First-principles data

When orthorhombic TaNi (Pmma) is calculated with MACE-MPA-0 (machine-learned potential), the conventional cell volume (4 atoms) is 57.31 Å³ and the volume per atom is 14.33 Å³. When ZrCl4 (Pca21) is calculated with r2SCAN+rVV10, the conventional cell volume (20 atoms) is 541.6 Å³ and the volume per atom is 27.08 Å³. When L12 CoPt3 is calculated with r2SCAN+rVV10, the conventional cell volume (4 atoms) is 57.29 Å³. We ran DFT (PBEsol) on cubic ScNbCo4 (F-43m) and found that its conventional cell volume (Z = 4) is 298.8 Å³ and its volume per atom is 12.45 Å³. When KGdPt5Cd2 (R-3m) is calculated with r2SCAN meta-GGA, the conventional cell volume (hexagonal axes, Z = 6) is 1074 Å³. We ran DFT-LDA on monoclinic Pb4Se2STe (Pm) and found that its conventional cell volume is 271.9 Å³, its number of formula units Z is 1 and its volume per atom is 33.99 Å³. When monoclinic SrMgZn2Ge2 (C2/m) is calculated with r2SCAN meta-GGA, the conventional cell volume (12 atoms) is 249.6 Å³ and the volume per atom is 20.80 Å³. When tetragonal VNi (P4/nmm) is calculated with HSE03, the conventional cell volume (4 atoms) is 46.79 Å³. We ran r2SCAN meta-GGA on tetragonal Na9GaS6 (I-4) and found that its conventional cell volume (Z = 2) is 730.2 Å³. When orthorhombic ordered GaAs0.5P0.5 (Cmmm) is calculated with PET-OMat-S+D3(BJ) (machine-learned potential), the conventional cell volume is 363.6 Å³, the number of atoms in the cell is 16 and the volume per atom is 22.73 Å³. When rock salt barium sulfide (Fm-3m) is calculated with r2SCAN meta-GGA, the conventional cell volume is 267.1 Å³ and the number of formula units Z is 4. When RbSc(SeO3)2 (P63mc) is calculated with DFT (PBEsol), the conventional cell volume (Z = 2) is 332.8 Å³.